Simulation summary

G₀W₀@r2SCAN predicts that spinel MnFe2O4 (start: r²SCAN) has a CBM spin splitting (G0W0, r²SCAN starting point) of 2.08 eV and an energy separation between the spin-up and spin-down valence band maxima in single-shot GW starting from r2SCAN of 0.56 eV.
G₀W₀@r2SCAN predicts that PdClF (Pmn21) (start: r²SCAN) has a CBM spin splitting (G0W0, r²SCAN starting point) of 0.00 eV and an energy separation between the spin-up and spin-down valence band maxima in single-shot GW starting from r2SCAN of 0.00 eV.
G₀W₀@r2SCAN gives tetragonal VSbO4 (I4_1md, #109) (start: r²SCAN) a CBM spin splitting (G0W0, r²SCAN starting point) of 0.33 eV and an energy separation between the spin-up and spin-down valence band maxima in single-shot GW starting from r2SCAN of 2.84 eV.